compound & space group & system & functional & remark & result \\
\hline
Sc$_{3}$Ag$_{2}$Zn$_{3}$ & P$\bar{6}$2m & - & r2SCAN & - & Drude plasma energy ħΩ_p 4.10 eV; rms electron group velocity at E$_{F}$ 4.14 ×10⁵ m/s; resistivity–mean free path product (ρλ) 13.1 ×10⁻¹⁶ Ω m²; lowest free-carrier plasma energy 2.81 eV; largest principal plasma frequency 5.88 eV; best-axis ρλ 6.59 ×10⁻¹⁶ Ω m² \\
AgPd(IO3)3 & P-1 & - & r2SCAN & - & B/G 2.83; longitudinal elastic wave velocity (v$_{l}$) 2.68 km/s; shear wave velocity 1.31 km/s; mean sound speed 1.47 km/s; Debye characteristic temperature 175 K; amorphous limit of the lattice thermal conductivity 0.47 W/m-K \\
WZnAl2 & I-4m2 & - & LAK & - & formation energy -0.11 eV/atom \\
CdBe2Se3 & Fdd2 & (010) surface & HSE06, as a correction to r2SCAN+rVV10 & - & surface IP (HSE06) 6.24 eV; HSE06 electron affinity of the most stable surface 2.86 eV \\
SrAuCuGe$_{2}$ & I$\bar{4}$m2 & - & optB88-vdW & - & V/N 20.5 Å³ per atom \\
BaCu2SnGe & P4/nmm & - & r2SCAN & - & wavelength of the dip in reflectivity 480 nm; reflectivity at the bottom of the spectral dip 35 % \\
zinc-blende Si$_{0.5}$Ge$_{0.5}$ & - & arsenic replacing silicon neighboring arsenic replacing silicon (As$_{\mathrm{Si}}$–As$_{\mathrm{Si}}$), an ordered alloy & HSE06 & As_Si–As_Si(+2) can rearrange into a lower defect; As_Si–As_Si can rearrange into a lower defect & complex binding energy (positive means attraction) for As$_{\mathrm{Si}}^{+}$ + As$_{\mathrm{Si}}^{+}$ → (As$_{\mathrm{Si}}$-As$_{\mathrm{Si}}$)$^{2+}$ -0.28 eV \\
Y3Pt3InSn2 & Amm2 & - & r2SCAN & - & unscreened intraband plasma energy 3.66 eV; minimum unscreened ħω_p over polarizations 2.41 eV; ħω of the lowest plasmon 13.95 eV; fraction of incident sunlight absorbed by an opaque specimen 49 %; T$_{vis}$ of a 10 nm film 25 %; width of the hyperbolic frequency range 0.25 eV \\